{"formula": "YScCuAg", "sg": "F-43m", "xc": "vdW-DF3-opt1", "conventional cell volume [Å³]": 317.8, "number of atoms in the cell": 16}
{"formula": "Mg2SCl2", "sg": "P-3m1", "xc": "r²SCAN+rVV10", "cell volume V (Z = 1) [Å³]": 101.5}
{"formula": "CsRbY2Se4", "sg": "P-6m2", "xc": "HSE06 hybrid DFT", "volume of the conventional unit cell [Å³]": 252.6, "number of atoms in the cell": 8, "volume per atom [Å³]": 31.58}
{"formula": "Ag2FeAs2O7", "sg": "Imma", "xc": "PBE+U", "unit cell volume (Z = 4) [Å³]": 784.3}
{"formula": "Ca2Pd2Zn", "sg": "C2/m", "xc": "DFT (PBEsol)", "volume of the unit cell [Å³]": 206.8, "number of atoms in the cell": 10}
{"formula": "HfFe2Si2", "sg": "I4/mmm", "xc": "r2SCAN meta-GGA", "unit cell volume [Å³]": 140.1, "number of atoms in the cell": 10, "volume per atom [Å³]": 14.01}
{"formula": "WMoS4", "sg": "Pm", "xc": "vdW-DF3-opt2", "unit cell volume [Å³]": 106.7, "number of formula units Z": 1}
{"formula": "CrMo2N3", "sg": "P-3m1", "xc": "MACE-MPA-0 (machine-learned potential)", "volume of the conventional unit cell (Z = 2) [Å³]": 114.1}